DFT results

According to vdW-DF3-opt2, La2SnI2 (No. 166) has a magnetic moment of 0.00 μB/formula unit. At the r2SCAN level, tetragonal sodium tetrathiophosphate (No. 114) shows a total magnetic moment per formula unit of 0.00 Bohr magnetons. According to HSE06, MnTiF6 (manganese fluorotitanate) (No. 148) (remark: other calculations of this phase find no net moment) has a net magnetic moment of 5.00 μB per formula unit. According to r2SCAN, Ta5CN4 (P-6m2) has a net moment of 0.00 μB/formula unit. According to PBE+U, Eu3Hf2S7 (No. 66) (remark: another spin order may be lower) has a total spin moment of 21.0 μB/formula unit. At the r2SCAN level, La2CoCu3As4 (P-4m2) shows a magnetic moment of 0.00 μB per formula unit. According to PBEsol, LiMg14FeO16 (No. 123) (remark: another spin order may be lower) has a total magnetic moment of 4.96 μB/formula unit. At the HSE03 level, Ti4MnIr (No. 123) shows a magnetic moment of 0.15 μB per formula unit. At the r²SCAN+rVV10 level, Hg2CdS3 (Cmc21) shows a total magnetic moment of 0.00 μB per formula unit. According to LDA, UNiGa5 (No. 123) (remark: not the ground state) has a net magnetic moment of 0.21 μB/formula unit. At the LDA level, MgV2O4 (No. 160) (remark: not the ground state) shows a magnetic moment of 3.94 μB per formula unit. According to r2SCAN, BaLa2FeS5 (No. 140) has a net magnetisation of 0.00 μB per formula unit. At the r2SCAN level, Ti4Co3Ni9 (No. 194) shows a magnetic moment of 2.97 μB per formula unit. At the r2SCAN level, Ir6Sn5Bi (No. 189) shows a magnetic moment per formula unit of 0.00 μB. According to r²SCAN+rVV10, AlAsO3 (aluminium arsenite) (No. 182) has a magnetic moment of 0.00 μB/formula unit. According to HSEsol, Hf3Co6Al2In (No. 71) (remark: another spin order may be lower) has a total magnetic moment per formula unit of 7.66 Bohr magnetons. At the r2SCAN level, Sr2MnWO6 (P21/c) shows a net moment per formula unit of 0.00 μB. At the LAK level, θ-manganese mononitride shows a total magnetic moment per formula unit of 0.00 Bohr magnetons. According to r²SCAN+rVV10, Ag2CdGeS4 (I-4) has a magnetic moment of 0.00 μB/formula unit. At the r²SCAN+rVV10 level, C15 ZrW2 shows a magnetic moment of 0.00 μB/formula unit. At the r2SCAN level, Na3Sr9Rh2 (No. 164) (remark: the magnetic order is undecided) shows a total magnetic moment per formula unit of 0.67 Bohr magnetons. At the r2SCAN level, V4OsSi3 (No. 115) shows a magnetic moment of 0.00 μB/formula unit. According to r2SCAN, Ac2O3 (actinium sesquioxide) (No. 63) has a magnetic moment of 0.00 μB per formula unit. At the r²SCAN+rVV10 level, BaZnH (No. 129) shows a total spin moment per formula unit of 0.00 μB. At the HSE06 level, Gd2UO6 (No. 164) shows a magnetic moment of 0.00 μB per formula unit. According to r²SCAN+rVV10, Cs3YAs2 (No. 72) has a magnetic moment of 0.00 μB per formula unit. At the r²SCAN+rVV10 level, kagome metal CsTi3Bi5 shows a total magnetic moment of 0.00 μB/formula unit. According to PBEsol, LiRuCl6 (P-1) has a total magnetic moment of 0.00 μB/formula unit. According to r2SCAN, PKU-5 (Al4B6O15) has a total magnetic moment of 0.00 μB/formula unit. According to r2SCAN, Ag2CdSiSe2S2 (C2) has a magnetic moment per formula unit of 0.00 μB. According to r2SCAN, Ac3GeS2 (C2/c) has a net magnetic moment of 0.00 μB per formula unit. At the r²SCAN+U level, Na2Sr3NpO6 (C2/m) shows a magnetic moment per formula unit of 3.0 μB.